First-principles data

According to DFT-r2SCAN, CuCaAs2 (P4/nmm) has a volume of the unit cell of 157.6 Å³, a number of atoms in the cell of 8 and a volume per atom of 19.70 Å³.
At the DFT-PBE level, IrBe2 (I4/mmm) shows a unit cell volume (6 atoms) of 61.02 Å³.